* Ca₂LaAlN in P4/mmm: PET-MAD-S 1.6 (machine-learned potential) volume of the unit cell (Z = 1) 122.1 Å³
* LaSc2Ga2 in I4/mmm: AM05 volume of the unit cell (10 atoms) 235.0 Å³
* Nb₈Co in I4/mmm: DFT-HSE06 volume of the unit cell (18 atoms) 304.5 Å³
* BiSbTe3 in P21/m: PBE+D3(BJ) volume of the unit cell (Z = 2) 326.5 Å³
* SrAlGaPo₄ in I222: r2SCAN+rVV10 volume of the unit cell (14 atoms) 493.3 Å³, volume per atom 35.24 Å³
* NaTi2SbO6 in P4mm: DFT-r2SCAN volume of the unit cell (10 atoms) 127.7 Å³, volume per atom 12.77 Å³
* CsBiF4 in R-3m: DFT (LDA) volume of the unit cell (hexagonal axes) 339.8 Å³, number of formula units Z 3
* PtPb in P63/mmc: DFT-PBE volume of the unit cell (Z = 2) 92.64 Å³
* BaPdO₂ in Cmcm: DFT-HSE06 volume of the unit cell (16 atoms) 275.8 Å³
* Ga₂TeSe in P3m1: r2SCAN+D3(BJ) volume of the unit cell 218.9 Å³, number of formula units Z 2, volume per atom 27.36 Å³
* RbFePBr in Cc: revPBE (remark: doubtful) volume of the unit cell 492.3 Å³, number of atoms in the cell 16
* CoMn in Pnma: DFT-PBEsol volume of the unit cell 80.07 Å³, number of atoms in the cell 8
* Zn2Si in Immm: PET-OMat-S (machine-learned potential) volume of the unit cell (Z = 2) 94.88 Å³, volume per atom 15.81 Å³
* Ca₃Cu₂O₄Cl₂ in I4/mmm: DFT-PBEsol volume of the unit cell (22 atoms) 307.0 Å³, volume per atom 13.96 Å³
* YMg₄Au in P6̄2m: DFT-r2SCAN volume of the unit cell 403.0 Å³, number of formula units Z 3, volume per atom 22.39 Å³
* TaVGe in Imma: DFT-r2SCAN volume of the unit cell 179.9 Å³, number of formula units Z 4